Within r2SCAN+U, BaV4O8 (C2/m) is found to have an effective hole mass parallel to a of 0.85 m₀, a hole effective mass along b of 3.2 m₀ and a m$_h$* (⊥ ab plane) of 32 m₀. monoclinic LiTl$_2$PaS$_4$ (P2/m) was studied in r2SCAN+rVV10, where its m$_h$* (⊥ ab plane) equals 0.36 m₀, its hole effective mass along b equals 1.6 m₀ and its effective hole mass parallel to a equals 2.4 m₀.